First-principles data

Crystal	Space group	Method	Result
YRuAl2	Cmcm	DFT-HSE06	cell volume V (16 atoms) 300.9 Å³
magnesium orthovanadate	R-3m	SOGGA11	cell volume V (hexagonal axes) 452.8 Å³; number of atoms in the cell 39